First-principles data

Hg3Zn2S5 (space group I-4m2) by MS-PBEl => unit cell volume 474.6 Å³, number of formula units Z 2, volume per atom 23.73 Å³
Mn4Fe2PtNi3 (space group P4mm) by MACE-MPA-0 (machine-learned potential) => unit cell volume (Z = 1) 122.3 Å³
InAuSb2 (space group P-4m2) by DFT-PBE => cell volume (4 atoms) 134.2 Å³
Tb4Hf3O12 (space group P-1) by DFT (r2SCAN) => volume of the conventional unit cell (38 atoms) 500.1 Å³
In4P3N (space group P-43m) by DFT-PBEsol => conventional cell volume (8 atoms) 180.7 Å³
BeZnSeTe (space group R3m) by SevenNet-l3i5+D3(BJ) (machine-learned potential) => unit cell volume (hexagonal axes) 539.4 Å³, number of formula units Z 6
Na2N3Br (space group P4/mbm) by revTPSS => cell volume V (Z = 2) 208.3 Å³, volume per atom 17.36 Å³
Ca3Tl5Sb (space group P63/mcm) by DFT (r2SCAN) => volume of the unit cell 536.8 Å³, number of atoms in the cell 18, volume per atom 29.82 Å³
LiLa2TaO6 (space group P21/c) by SevenNet-l3i5 (machine-learned potential) => unit cell volume 266.4 Å³, number of formula units Z 2
FeRh2S4 (space group P-1) by hybrid DFT (HSE06) (remark: doubtful: the run may have ended in a false, metastable or unconverged electronic or spin state) => volume of the unit cell (Z = 1) 114.3 Å³, volume per atom 16.32 Å³
Au2HgSiTe4 (space group I-42m) by PET-OMAD-S (machine-learned potential) => cell volume V (Z = 2) 487.2 Å³
Cu2InGaO4 (space group P-3m1) by DFT-PBEsol => unit cell volume 99.05 Å³, number of formula units Z 1
Li3PaO4 (space group P2/c) by DFT (r2SCAN) => volume of the unit cell 178.7 Å³, number of formula units Z 2
TiGe (space group P63/mmc) by RPBE => cell volume 88.93 Å³, number of atoms in the cell 4
ZrTiAg8 (space group C2/m) by r²SCAN+D3(BJ) => unit cell volume 343.6 Å³, number of atoms in the cell 20
Ir4Zn2GaGe (space group P4/mmm) by DFT (r2SCAN) => cell volume V 109.1 Å³, number of formula units Z 1
CdHgZr2S6 (space group R32) by DFT (LDA) => cell volume (hexagonal axes) 644.9 Å³, number of formula units Z 3
Ni2AuCd (space group P4/mmm) by HSEsol+SOC => volume of the unit cell (4 atoms) 54.93 Å³
Ca2MnNi2 (space group C2/m) by DFT (r2SCAN) => unit cell volume (10 atoms) 195.4 Å³, volume per atom 19.54 Å³
AgInSe2 (space group C2/m) by SG4 => unit cell volume 172.2 Å³, number of atoms in the cell 8
Pb4CdSe5 (space group R-3m) by DFT-PBEsol => volume of the unit cell (hexagonal axes) 813.4 Å³, number of atoms in the cell 30
PtRh3 (space group P4/mmm) by DFT-PBEsol => cell volume (4 atoms) 55.51 Å³
KYSe2 (space group R-3m) by DFT-PBEsol => unit cell volume (hexagonal axes) 337.8 Å³, number of formula units Z 3, volume per atom 28.15 Å³
TiPtAl (space group P63/mmc) by HISS => unit cell volume 90.44 Å³, number of formula units Z 2, volume per atom 15.07 Å³
V2OF5 (space group P32) by PBE+U => volume of the unit cell (24 atoms) 330.7 Å³
SrCuNiZn2 (space group Cmcm) by DFT (LDA) => unit cell volume (Z = 4) 332.8 Å³
Cd2Hg2STe3 (space group Pmm2) by DFT-PBEsol => unit cell volume 254.5 Å³, number of formula units Z 1
stannite Cu2ZnGeS4 by hybrid DFT (HSE06) => unit cell volume 302.3 Å³, number of formula units Z 2, volume per atom 18.89 Å³
Zr2Ti2BiSb (space group I4mm) by hybrid DFT (HSE06) => volume of the unit cell (Z = 2) 250.4 Å³
MoNi3 (space group Pmmm) by MACE-MPA-0 (machine-learned potential) => unit-cell volume (Z = 1) 48.33 Å³, volume per atom 12.08 Å³
MnTaMoIr (space group F-43m) by WC => conventional cell volume (16 atoms) 237.9 Å³
Li5InTe3 (space group P-3m1) by r²SCAN+rVV10 => unit cell volume 448.2 Å³, number of atoms in the cell 18